How well do first-principles methods describe cubic VN?

### Heat capacity at 300 K
| source | value | notes |
|---|---|---|
| r2SCAN | 39.6 J/(K mol VN) | calculated |
| experiment | 38.02 J/(mol K) | heat capacity, 298.15 K |

### Density
| source | value | notes |
|---|---|---|
| PBEsol | 6.37 g/cm³ | calculated |
| r²SCAN+rVV10 | 6.09 g/cm³ | calculated |
| PBE | 6.176 g/cm³ | calculated |
| r2SCAN | 6.23 g/cm³ | calculated |
| experiment | 6.08 g/cm³ | cubic, theoretical (X-ray) density |
| experiment | 6.102 g/cm³ | NaCl type, X-ray density |
| experiment | 6.1 g/cm³ | 300 K |

### Shear modulus
| source | value | notes |
|---|---|---|
| r2SCAN | 175.1 GPa | calculated |
| B3LYP | 179 GPa | calculated |
| optB88-vdW | 158 GPa | calculated |
| PBEsol | 172.8 GPa | calculated |
| HSE06 | 197 GPa | calculated |
| PBE | 159.2 GPa | calculated |
| vdW-DF-cx | 168 GPa | calculated |
| MACE-MPA-0 (machine-learned potential) | 93.99 GPa | calculated |
| PET-MAD-S 1.6 (machine-learned potential) | 108.6 GPa | calculated |
| LDA | 181.6 GPa | calculated |
| PET-OMAD-S (machine-learned potential) | 153.4 GPa | calculated |
| revPBE+D3 | 175 GPa | calculated |
| PBE0 | 198 GPa | calculated |
| revTPSS | 153 GPa | calculated |
| experiment | 159 GPa | isotropic average |
| experiment | 142 GPa | NaCl type |

### Band gap
| source | value | notes |
|---|---|---|
| LDA | 0.00 eV | calculated |
| RPBE | 0.00 eV | calculated |
| PBE | 0.00 eV | calculated |
| MS2 | 0.00 eV | calculated |
| GW (G0W0@PBEsol) | 0.00 eV | calculated |
| r²SCAN+D4 | 0.00 eV | calculated |
| HSE06+D3 | 1.24 eV | calculated |
| r2SCAN | 0.00 eV | calculated |
| r²SCANh | 0.91 eV | calculated |
| HSE06 | 0.00 eV | calculated |
| rSCAN | 0.00 eV | calculated |
| PBE0 | 2.07 eV | calculated |
| r²SCAN-L | 0.00 eV | calculated |
| r²SCAN+rVV10 | 0.00 eV | calculated |
| experiment | 0 eV | NaCl type, a metal, no gap |

### Debye temperature
| source | value | notes |
|---|---|---|
| optB88-vdW | 809 K | calculated |
| optPBE-vdW | 821.8 K | calculated |
| PBEsol | 848.3 K | calculated |
| SevenNet-l3i5 (machine-learned potential) | 421 K | calculated |
| PBE0 | 911 K | calculated |
| PBE+D3 | 829 K | calculated |
| HSE06 | 908 K | calculated |
| PW91 | 824.9 K | calculated |
| rSCAN | 858.3 K | calculated |
| AM05 | 838 K | calculated |
| B3LYP | 872 K | calculated |
| PBE | 819.5 K | calculated |
| MACE-MPA-0 (machine-learned potential) | 630.7 K | calculated |
| LDA | 867.5 K | calculated |
| experiment | 420 K | B1, calorimetric, computed per mole of metal atoms only, low-temperature specific heat |
| experiment | 527 K | NaCl type, 298 K, diffraction, X-ray Debye-Waller factors |